Computed values

| Formula | Functional | Remark | Density of the insulating layer [g/cm³] | Optical dielectric constant of the insulator |
|---|---|---|---|---|
| a-Zr0.6Ga0.4O1.8 on Si | DFT-r2SCAN | a learned potential made the glass; this method failed its lab check | 5.222 | 4.176 |
| amorphous Zr0.7Ti0.3O1.22N0.52 on monolayer WSe2 | DFT-r2SCAN | a learned potential made the glass; this method failed its lab check | 4.945 | 5.750 |